{"compound": "LaYO₂(O₂)", "space_group": "Cm", "system": "(010)-oriented surface", "method": "the study of adsorption in HSE06+D4 (starting from r2SCAN's structures)", "adsorption energy of OH by HSE06+D4 [eV]": 0.78}